DFT results

Within DFT (r2SCAN), RhIn₈Bi₂ (Cm) is found to have an energy above the hull (EAH) of 92 meV per atom, an energy of cohesion of 2.74 eV per atom, an electronic density of states at the Fermi level N(EF) of 0.46 per eV per atom, a γ_band of 11.9 mJ/(mol K²), a calculated density of 8.26 g/cm3 and a ΔHf (incl. SOC) of -0.083 eV per atom. Ni₇Pt₅ (C2/m) was studied in DFT (r2SCAN), where its energy above the hull (EAH) equals 38 meV per atom, its energy of cohesion equals 5.16 eV per atom, its electronic density of states at the Fermi level N(EF) equals 0.83 per eV per atom, its γ_band equals 23.4 mJ/(mol K²), its calculated density equals 14.95 g/cm3 and its ΔHf (incl. SOC) equals -0.075 eV per atom. NbCo₃Al₂ (P4/mmm) was studied in DFT (r2SCAN), where its energy above the hull (EAH) equals 101 meV per atom, its energy of cohesion equals 5.02 eV per atom, its electronic density of states at the Fermi level N(EF) equals 0.35 per eV per atom, its γ_band equals 4.98 mJ/(mol K²) and its calculated density equals 7.18 g/cm3. Y₂Ir₃Ge₄ (Cmce) was studied in DFT (r2SCAN), where its energy above the hull (EAH) equals 58 meV per atom, its energy of cohesion equals 5.81 eV per atom, its electronic density of states at the Fermi level N(EF) equals 0.36 per eV per atom, its γ_band equals 7.56 mJ/(mol K²), its calculated density equals 11.1 g/cm3 and its ΔHf (incl. SOC) equals -0.790 eV per atom.